DFT results

When the bismuth copper oxide BiCu$_2$O$_4$ [Fddd] is calculated with r²SCAN+U, the states at Fermi level with spin-orbit coupling is 0.27 per eV per atom.
When the point defect $\mathrm{V_{P}}$ in zinc blende GaP is calculated with HSE06 hybrid DFT (remark: v_P(-3) can rearrange into a lower defect; v_P can rearrange into a lower defect; a lower state of v_P(-3) may be missing; shallow levels aren't counted), the lowest stable charge is -3 e.
When In8C [Fm-3m] is calculated with r2SCAN meta-GGA, the volume is 24.2 Å³/atom.
When NaEu(SO$_4$)$_2$ [P2$_1$/m] is calculated with r2SCAN meta-GGA, the mean Bader basin volume (Na) is 8.7 Å³, the mean Bader basin volume (Eu) is 15.0 Å³, the mean Bader basin volume (S) is 3.4 Å³ and the mean Bader basin volume (O) is 15.8 Å³.
We ran r2SCAN meta-GGA on the yttrium tungsten silicide Y$_2$W$_3$Si$_4$ [P2$_1$/c] and found that its elastic constant (C44) is 106 GPa, its elastic constant (C55) is 107 GPa, its elastic constant (C66) is 130 GPa, its elastic constant (C15) is 0.6 GPa, its elastic constant (C25) is -12.6 GPa and its elastic constant (C35) is 14.1 GPa.
When the yttrium lutetium nickel antimonide YLu$_3$Ni$_4$Sb$_4$ [P$\bar{4}$3m] is calculated with r2SCAN meta-GGA, the mean lattice thermal conductivity at 300 K is 6.784 W/(m K) and the mean lattice thermal conductivity at 300 K with a single isotope of each element is 6.870 W/(m K).
We ran r2SCAN meta-GGA on the Zr-V-Rh compound ZrVRh$_6$ [P4/mmm] and found that its absorption of a small sphere in water (400 to 700 nm) is 8.7 μm²/μm³ and its absorption of a small sphere in water (700 to 1350 nm) is 2.4 μm²/μm³.
We ran r²SCAN with the gap of HSE06, with independent particles on the platinum sulfide PtS$_2$ [P$\bar{3}$m1] and found that its highest principal refractive index at 1550 nm is 4.62.